First-principles data

- BaSeS2 (P-421m): r2SCAN + SOC undoped conductivity over relaxation time (a, 900 K) 0.00047 ×10¹⁸ per Ω m s, undoped conductivity over relaxation time (c, 900 K) 0.00031 ×10¹⁸ per Ω m s
- As2SeS2 (P21/c): r2SCAN + SOC (remark: The undoped crystal's own electrons and holes change the coefficient by 10 μV/K or more up to 10¹⁸ per cm³ at 900 K, and the second set's often at heavier doping and lower temperature too. Those values hang on the gap, and on giving electrons and holes the same relaxation time. r2SCAN usually makes a gap too narrow. HSE06 gives these bands a gap of 1.80 eV) undoped conductivity over relaxation time (best conducting, 600 K) 4.3e-05 ×10¹⁸ per Ω m s, undoped conductivity over relaxation time (best conducting, 900 K) 0.0051 ×10¹⁸ per Ω m s, undoped conductivity over relaxation time (second, 600 K) 2.4e-05 ×10¹⁸ per Ω m s, undoped conductivity over relaxation time (second, 900 K) 0.0026 ×10¹⁸ per Ω m s, undoped conductivity over relaxation time (third, 600 K) 1.6e-05 ×10¹⁸ per Ω m s, undoped conductivity over relaxation time (third, 900 K) 0.0018 ×10¹⁸ per Ω m s
- ZnSiAsP (Cc): HSE06 + SOC undoped conductivity over relaxation time (900 K) 9.8e-05 ×10¹⁸ per Ω m s
- SbS2 (C2/m): HSE06 + SOC undoped conductivity over relaxation time (best conducting, 900 K) 0.0064 ×10¹⁸ per Ω m s, undoped conductivity over relaxation time (second, 900 K) 0.0028 ×10¹⁸ per Ω m s, undoped conductivity over relaxation time (third, 900 K) 0.0023 ×10¹⁸ per Ω m s
- MgHgTe2 (R3m): r2SCAN + SOC (remark: The undoped crystal's own electrons and holes change the coefficient by 10 μV/K or more up to 10¹⁸ per cm³ at 600 K and up to 10¹⁹ at 900 K, and the second set's often at heavier doping and lower temperature too. Those values, of which some even have their sign reversed, hang on the gap, and on giving electrons and holes the same relaxation time. r2SCAN usually makes a gap too narrow. HSE06 gives these bands a gap of 0.74 eV) undoped conductivity over relaxation time (a, 300 K) 0.00034 ×10¹⁸ per Ω m s, undoped conductivity over relaxation time (a, 600 K) 0.057 ×10¹⁸ per Ω m s, undoped conductivity over relaxation time (a, 900 K) 0.40 ×10¹⁸ per Ω m s, undoped conductivity over relaxation time (c, 300 K) 0.00015 ×10¹⁸ per Ω m s, undoped conductivity over relaxation time (c, 600 K) 0.027 ×10¹⁸ per Ω m s, undoped conductivity over relaxation time (c, 900 K) 0.19 ×10¹⁸ per Ω m s
- Ca4Cu3Zn2P5 (P63/mmc): r2SCAN + SOC (remark: The undoped crystal's own electrons and holes change the coefficient by 10 μV/K or more up to 10¹⁹ per cm³ at 300 K, up to 10¹⁹ at 600 K and up to 10²⁰ at 900 K, and the second set's often at heavier doping and lower temperature too. Those values hang on the gap, and on giving electrons and holes the same relaxation time. r2SCAN usually makes a gap too narrow. HSE06 gives these bands a gap of 0.59 eV) undoped conductivity over relaxation time (300 K) 0.56 ×10¹⁸ per Ω m s, undoped conductivity over relaxation time (600 K) 3.2 ×10¹⁸ per Ω m s, undoped conductivity over relaxation time (900 K) 6.9 ×10¹⁸ per Ω m s
- ordered GaSe0.75S0.25 (P63mc): r2SCAN + SOC undoped conductivity over relaxation time (a, 900 K) 0.00056 ×10¹⁸ per Ω m s
- Ag2MgSnSe4 (I-42m): HSE06 + SOC undoped conductivity over relaxation time (a, 600 K) 0.00030 ×10¹⁸ per Ω m s, undoped conductivity over relaxation time (a, 900 K) 0.014 ×10¹⁸ per Ω m s, undoped conductivity over relaxation time (c, 600 K) 0.00025 ×10¹⁸ per Ω m s, undoped conductivity over relaxation time (c, 900 K) 0.012 ×10¹⁸ per Ω m s
- TlInS2 (R-3m): r2SCAN + SOC (remark: The undoped crystal's own electrons and holes change the coefficient by 10 μV/K or more up to 10¹⁸ per cm³ at 900 K, and the second set's often at heavier doping and lower temperature too. Those values hang on the gap, and on giving electrons and holes the same relaxation time. r2SCAN usually makes a gap too narrow. HSE06 gives these bands a gap of 1.21 eV) undoped conductivity over relaxation time (a, 600 K) 0.00087 ×10¹⁸ per Ω m s, undoped conductivity over relaxation time (a, 900 K) 0.030 ×10¹⁸ per Ω m s, undoped conductivity over relaxation time (c, 600 K) 0.0028 ×10¹⁸ per Ω m s, undoped conductivity over relaxation time (c, 900 K) 0.088 ×10¹⁸ per Ω m s
- β-K2Te2: HSE06 + SOC undoped conductivity over relaxation time (600 K) 2.9e-05 ×10¹⁸ per Ω m s, undoped conductivity over relaxation time (900 K) 0.0024 ×10¹⁸ per Ω m s
- Cu2ZnSnS4 (I-42m): r2SCAN + SOC (remark: The undoped crystal's own electrons and holes change the coefficient by 10 μV/K or more up to 10¹⁹ per cm³ at 600 K and up to 10²⁰ at 900 K, and the second set's often at heavier doping and lower temperature too. Those values, of which some even have their sign reversed, hang on the gap, and on giving electrons and holes the same relaxation time. r2SCAN usually makes a gap too narrow. HSE06 gives these bands a gap of 1.16 eV) undoped conductivity over relaxation time (300 K) 0.0029 ×10¹⁸ per Ω m s, undoped conductivity over relaxation time (600 K) 0.19 ×10¹⁸ per Ω m s, undoped conductivity over relaxation time (900 K) 0.91 ×10¹⁸ per Ω m s
- RhPS4 (P-1): r2SCAN + SOC (remark: The undoped crystal's own electrons and holes change the coefficient by 10 μV/K or more up to 10¹⁸ per cm³ at 900 K, and the second set's often at heavier doping and lower temperature too. Those values hang on the gap, and on giving electrons and holes the same relaxation time. r2SCAN usually makes a gap too narrow. HSE06 gives these bands a gap of 2.11 eV) undoped conductivity over relaxation time (best conducting, 900 K) 0.0076 ×10¹⁸ per Ω m s, undoped conductivity over relaxation time (second, 900 K) 0.0030 ×10¹⁸ per Ω m s, undoped conductivity over relaxation time (third, 900 K) 0.0014 ×10¹⁸ per Ω m s